Crystal & Symmetry & Theory & Remark & Result \\
\hline
In$_3$N$_5$Ti$_2$ & Cmc2$_1$, #36 & r2SCAN meta-GGA & - & volume of the conventional unit cell 610.0 Å³; number of formula units Z 4 \\
InAlTe2 & C2/m & PET-OMAD-S (machine-learned potential) & - & volume of the conventional unit cell (16 atoms) 567.1 Å³; volume per atom 35.45 Å³ \\
Ga2AlSbAs2 & I-4m2 & GGA-PBE & - & volume of the conventional unit cell (12 atoms) 308.9 Å³ \\
HfIrSn & F-43m & vdW-DF3-opt1 & - & volume of the conventional unit cell (Z = 4) 250.8 Å³; volume per atom 20.90 Å³ \\
GaInN$_2$ & Pmc2$_1$, #26 & PET-OMat-S (machine-learned potential) & - & volume of the conventional unit cell (8 atoms) 110.3 Å³; volume per atom 13.79 Å³ \\
β-acetonitrile (ethanenitrile) & Cmc2$_1$, #36 & SevenNet-0+D3(BJ) (machine-learned potential) & - & volume of the conventional unit cell (Z = 4) 220.5 Å³ \\
As$_4$Ga$_3$In$_2$Sb & Imm2, #44 & HSE12s & - & volume of the conventional unit cell 523.6 Å³; number of atoms in the cell 20 \\
alpha-quartz GeO2 & P3121 & r2SCAN meta-GGA & - & volume of the conventional unit cell (9 atoms) 122.4 Å³ \\
Ag$_3$Pt & Pm$\bar{3}$m, #221 & TPSS & - & volume of the conventional unit cell 66.04 Å³; number of formula units Z 1 \\
AlFeTi & Cmcm, #63 & r2SCAN meta-GGA & - & volume of the conventional unit cell (12 atoms) 171.5 Å³ \\
Ti4FeGe3 & I4/mcm & GGA-PBEsol & - & volume of the conventional unit cell (Z = 4) 467.5 Å³; volume per atom 14.61 Å³ \\
IrNa$_2$O$_6$Ti & P2$_1$/c, #14 & r2SCAN+U & - & volume of the conventional unit cell 216.8 Å³; number of formula units Z 2; volume per atom 10.84 Å³ \\
MnRbSb & P4/nmm, #129 & GGA-PBE & - & volume of the conventional unit cell (Z = 2) 188.9 Å³ \\
ditantalum carbide (Ta$_2$C) & P6$_3$mc, #186 & r2SCAN meta-GGA & - & volume of the conventional unit cell 83.28 Å³; number of formula units Z 2 \\
CrMnW$_2$ & Fm$\bar{3}$m, #225 & HSE06 hybrid DFT & doubtful: a missing or small moment may come from starting with too little spin, or none & volume of the conventional unit cell (Z = 4) 213.4 Å³ \\
As$_2$BrClPb$_4$ & P2/m, #10 & HSE12s & - & volume of the conventional unit cell (8 atoms) 241.2 Å³ \\
Be$_2$I$_6$Mn & C2/m, #12 & r2SCAN+U+rVV10 & - & volume of the conventional unit cell (Z = 2) 576.0 Å³ \\
Fe2Pt & I4/mmm & r2SCAN meta-GGA & - & volume of the conventional unit cell 79.38 Å³; number of formula units Z 2 \\
BrI$_2$K$_3$ & P$\bar{3}$m1, #164 & r2SCAN meta-GGA & - & volume of the conventional unit cell 249.7 Å³; number of atoms in the cell 6 \\
Al$_3$In$_2$P$_2$Sb$_3$ & R3m, #160 & PET-OMat-S (machine-learned potential) & - & volume of the conventional unit cell (hexagonal axes) 856.2 Å³; number of atoms in the cell 30; volume per atom 28.54 Å³ \\
bcc elemental ruthenium & - & MACE-MPA-0 (machine-learned potential) & - & volume of the conventional unit cell (2 atoms) 28.92 Å³; volume per atom 14.46 Å³ \\
VO & R-3m & SOGGA & - & volume of the conventional unit cell (hexagonal axes) 51.04 Å³; number of atoms in the cell 6 \\
Ag$_2$Al$_6$CoRu & P3m1, #156 & SevenNet-0 (machine-learned potential) & - & volume of the conventional unit cell 161.2 Å³; number of formula units Z 1 \\
NiAgCu2 & I-4m2 & MACE-MPA-0 (machine-learned potential) & - & volume of the conventional unit cell (Z = 2) 105.7 Å³ \\